Simulation summary

Within r²SCAN, rhombohedral Y4Sc3 (space group R-3, no. 148) is found to have a magnetic moment of 0.28 μB/atom.
orthorhombic AgUS3 (space group Pnma, no. 62) was studied in r²SCAN, where its magnetic moment equals 0.00 μB/atom.
tetragonal Mg2FeRh5B2 (space group P4/mbm, no. 127) was studied in r²SCAN, where its magnetic moment equals 0.00 μB/atom.
monoclinic LaMnF7 (space group P21/c, no. 14) was studied in r²SCAN+U, where its magnetic moment equals 0.00 μB/atom.
cubic LiPuRuRh (space group F-43m, no. 216) was studied in r²SCAN, where its magnetic moment equals 1.00 μB/atom.
hexagonal HfCo6As4 (space group P-6m2, no. 187) was studied in r²SCAN, where its magnetic moment equals 0.00 μB/atom.
Within LDA, cubic Mn3Se4 (space group Fd-3m, no. 227) is found to have a magnetic moment of 0.44 μB/atom.
orthorhombic Na2Sn (space group Cmcm, no. 63) was studied in r²SCAN, where its magnetic moment equals 0.00 μB/atom.
Within r²SCAN+U, orthorhombic CsBa2CoO4 (space group Cmcm, no. 63) is found to have a magnetic moment of 0.00 μB/atom.
CsTi15N18 (space group P-31m) was studied in r²SCAN, where its magnetic moment equals 0.00 μB/atom.
orthorhombic La6CuGa5 (space group Cmmm, no. 65) was studied in r²SCAN, where its magnetic moment equals 0.00 μB/atom.
Within HISS, tetragonal FeGa2Te4 (space group P-42m, no. 111) (-2.4% uniaxial strain along [001]) (remark: not the ground state) is found to have a magnetic moment of 0.57 μB/atom.
Within r²SCAN, tetragonal UZn2Ge2 (space group I4/mmm, no. 139) is found to have a magnetic moment of 0.50 μB/atom.
Within r²SCAN, tetragonal ScMn2Ni9 (space group P4/mmm, no. 123) is found to have a magnetic moment of 0.96 μB/atom.
Within r²SCAN, MoFe4Al3 (space group P4/mmm) is found to have a magnetic moment of 0.00 μB/atom.
Within r²SCAN, U4Re7Si6 (space group Im-3m) is found to have a magnetic moment of 0.14 μB/atom.
Within r²SCAN, monoclinic CoNiCu10 (space group C2/m, no. 12) is found to have a magnetic moment of 0.16 μB/atom.
monoclinic ScGaSiO5 (space group Cc, no. 9) was studied in r²SCAN, where its magnetic moment equals 0.00 μB/atom.
Within GAM, FeNi9Zn2 (space group P4/mmm) is found to have a magnetic moment of 0.60 μB/atom.
orthorhombic Y2BeO4 (space group Pnma, no. 62) was studied in HSE, where its magnetic moment equals 0.00 μB/atom.
orthorhombic BaCo3O4 (space group Cmmm, no. 65) was studied in GGA-PBEsol, where its magnetic moment equals 0.52 μB/atom.
Within r²SCAN, orthorhombic Ta2VPt3 (space group Pmma, no. 51) is found to have a magnetic moment of 0.00 μB/atom.
orthorhombic YCuGaSi (space group Cmcm, no. 63) was studied in r²SCAN, where its magnetic moment equals 0.00 μB/atom.
orthorhombic Co2Cu3Al3 (space group Pmmm, no. 47) was studied in GGA-PBEsol, where its magnetic moment equals 0.08 μB/atom.
Within r²SCAN, rhombohedral MnPd2Al4 (space group R-3m, no. 166) (on the lattice of MnNi2Al4) is found to have a magnetic moment of 0.40 μB/atom.
Within r²SCAN, cubic Cu3CdTi4O12 (space group Im-3, no. 204) is found to have a magnetic moment of 0.00 μB/atom.
tetragonal LiCuCoF6 (space group P42nm, no. 102) was studied in r²SCAN+U, where its magnetic moment equals 0.00 μB/atom.
Within r²SCAN+U, triclinic Cu3GaV4O14 (space group P1, no. 1) is found to have a magnetic moment of 0.09 μB/atom.
tetragonal Hf4NiZn3 (space group P4/mmm, no. 123) was studied in r²SCAN, where its magnetic moment equals 0.00 μB/atom.
orthorhombic CaAl5 (space group Cmcm, no. 63) was studied in r²SCAN, where its magnetic moment equals 0.00 μB/atom.
B2 ZrCo (space group Pm-3m, no. 221) was studied in revPBE, where its magnetic moment equals 0.47 μB/atom.
BiFeCl4 (space group Pban) was studied in r²SCAN, where its magnetic moment equals 0.00 μB/atom.